Simulation summary

The (112) surface plane of CaBe2Ge2-type LaNi2As2 was studied in RPBE (remark: on (112), C next to Ni, O to La and Ni), where its final-state energy E_FS for CO2 dissociation (adjacent fragments, RPBE) equals -0.76 eV.